Computed values

crystal	symmetry	theory	mean distance d_avg of the 6 nearest atoms from the Ca site [angstrom]
BaCaTiSe4	P21/m	r²SCAN	3.072